First-principles data

GGA-PBEsol gives NaBaAs (space group P6<sub>3</sub>/mmc, #194) a lowest zone-center optical phonon frequency (negative if imaginary) of 68.55 cm-1.

GGA-PBEsol predicts that open-framework elemental silicon (Si24) (biaxially strained by -1% in the (010) plane) has a lowest zone-center optical phonon frequency (negative if imaginary) of 51.19 cm-1.

GGA-PBEsol gives Ba<sub>2</sub>Al<sub>4</sub>Si<sub>3</sub>As (space group P-4m2, #115) a lowest zone-center optical phonon frequency (negative if imaginary) of 57.07 cm-1, a phonon-limited basal-plane resistivity at 300 K of 17.73 μΩ-cm, an e-ph resistivity at 300 K (I ∥ c) of 184.8 μΩ-cm, an e-ph coupling constant of 0.557 and an electronic MFP λ<sub>e</sub> (T = 300 K) of 7.522 nm.

HISS gives HfIn2Zn (space group I-4m2) a lowest zone-center optical phonon frequency (negative if imaginary) of 54.99 cm-1.

GGA-PBEsol predicts that H<sub>4</sub>NF (space group P-43m, #215) (+3% [110]/[001] shear strain) has a lowest zone-center optical phonon frequency (negative if imaginary) of 225.1 cm-1.

MACE-MPA-0 (machine-learned potential) gives EuIrGe<sub>2</sub> (space group R-3m, #166) a lowest zone-center optical phonon frequency (negative if imaginary) of 69.12 cm-1.

r²SCAN predicts that Rh3NiGa2 (space group P-3m1) (+2.25% shear strain between [0001] and [11-20]) has a lowest zone-center optical phonon frequency (negative if imaginary) of 130.7 cm-1.

GGA-PBEsol gives Mg2Zn3S4Te (space group R3m) a lowest zone-center optical phonon frequency (negative if imaginary) of 23.96 cm-1.

HISS gives EuPtSn2Si (space group I4mm) a lowest zone-center optical phonon frequency (negative if imaginary) of 73.83 cm-1.

HSE gives Ti<sub>4</sub>PtPd (space group P4/mmm, #123) a lowest zone-center optical phonon frequency (negative if imaginary) of 92.97 cm-1.

GGA-PBEsol predicts that W<sub>2</sub>MoB<sub>2</sub> (space group P4/mbm, #127) has a lowest zone-center optical phonon frequency (negative if imaginary) of 110.4 cm-1, a phonon-limited basal-plane resistivity at 300 K of 17.23 μΩ-cm, an e-ph resistivity at 300 K (I ∥ c) of 27.30 μΩ-cm, an e-ph coupling constant of 0.594 and an electronic MFP λ<sub>e</sub> (T = 300 K) of 5.356 nm.

PET-OMAD-S (machine-learned potential) predicts that Ta<sub>2</sub>Nb<sub>3</sub>VC<sub>3</sub> (space group P3m1, #156) has a lowest zone-center optical phonon frequency (negative if imaginary) of 40.10 cm-1.

HSE predicts that Y<sub>2</sub>CuGe (space group Amm2, #38) has a lowest zone-center optical phonon frequency (negative if imaginary) of 110.0 cm-1.

HSEsol predicts that Cd<sub>5</sub>SSe<sub>3</sub>Te (space group R3m, #160) has a lowest zone-center optical phonon frequency (negative if imaginary) of 23.39 cm-1.

r²SCAN predicts that CaMnSn (space group P4/nmm) (remark: not the ground state) has a lowest zone-center optical phonon frequency (negative if imaginary) of 82.45 cm-1.

HSE gives Mg<sub>3</sub>Nb<sub>2</sub>O<sub>8</sub> (space group C2/m, #12) a lowest zone-center optical phonon frequency (negative if imaginary) of 125.8 cm-1.

PET-OMat-S (machine-learned potential) predicts that Ir<sub>2</sub>Tl<sub>5</sub> (space group C2/c, #15) has a lowest zone-center optical phonon frequency (negative if imaginary) of 25.61 cm-1.

GGA-PBEsol predicts that cadmium orthosilicate (Cd<sub>2</sub>SiO<sub>4</sub>) (space group I-42d, #122) has a lowest zone-center optical phonon frequency (negative if imaginary) of 66.57 cm-1.

GGA-PBEsol predicts that Mo2P3 (space group P-6m2) has a lowest zone-center optical phonon frequency (negative if imaginary) of 144.0 cm-1.

r²SCAN gives La<sub>4</sub>Mg<sub>3</sub>Ga (space group R-3m, #166) a lowest zone-center optical phonon frequency (negative if imaginary) of 61.31 cm-1.

PET-OMat-S (machine-learned potential) predicts that Sc<sub>2</sub>Ni<sub>2</sub>Ge (space group Immm, #71) has a lowest zone-center optical phonon frequency (negative if imaginary) of 89.04 cm-1.

r²SCAN gives ScGeIO<sub>6</sub> (space group P312, #149) (lattice parameters set to ScPbIO<sub>6</sub> values) a lowest zone-center optical phonon frequency (negative if imaginary) of -173.8 cm-1.

GGA-PBEsol gives HfOSe (space group P4/nmm, #129) a lowest zone-center optical phonon frequency (negative if imaginary) of 117.5 cm-1, a mean κ<sub>lat</sub> (T = 300 K) of 10.97 W/m·K, a κ<sub>ph</sub>(300 K) perpendicular to the c axis of 12.87 W/m·K, a κ<sub>ph</sub> ∥ c at 300 K of 7.168 W/m·K and an average lattice thermal conductivity of the isotopically pure crystal at 300 K of 11.39 W/m·K.

GGA-PBEsol predicts that NiSnIn (space group Imma, #74) has a lowest zone-center optical phonon frequency (negative if imaginary) of -41.45 cm-1.

optB86b-vdW gives SiSSe (space group Ima2, #46) (at 8 gigapascals) a lowest zone-center optical phonon frequency (negative if imaginary) of 114.0 cm-1.

r²SCAN predicts that ZnN6 (space group C2) (+3% uniaxial strain along [100]) has a lowest zone-center optical phonon frequency (negative if imaginary) of 59.75 cm-1, a mean high-frequency relative permittivity of 2.921 and an isotropically averaged refractive index n(λ → ∞) of 1.709.

r²SCAN predicts that Al<sub>3</sub>PSb<sub>2</sub> (space group P3m1, #156) has a lowest zone-center optical phonon frequency (negative if imaginary) of 36.34 cm-1.

rev-vdW-DF2 predicts that Pb<sub>4</sub>CGe<sub>3</sub> (space group P-4m2, #115) (biaxially strained by +1.5% in the (001) plane) has a lowest zone-center optical phonon frequency (negative if imaginary) of 22.22 cm-1.

GGA-PBEsol gives Ir<sub>2</sub>AlSi (space group Fm-3m, #225) a lowest zone-center optical phonon frequency (negative if imaginary) of 119.2 cm-1.

WC gives SnGeAs<sub>2</sub> (space group I-42d, #122) a lowest zone-center optical phonon frequency (negative if imaginary) of 35.57 cm-1.

MACE-MPA-0 (machine-learned potential) predicts that Cd<sub>3</sub>ZnS<sub>3</sub>Se (space group P3m1, #156) has a lowest zone-center optical phonon frequency (negative if imaginary) of 29.22 cm-1.

GGA-PBEsol gives Al<sub>2</sub>InGa<sub>2</sub>As<sub>5</sub> (space group Cm, #8) (biaxially strained by -1.2% in the (010) plane) a lowest zone-center optical phonon frequency (negative if imaginary) of 51.25 cm-1.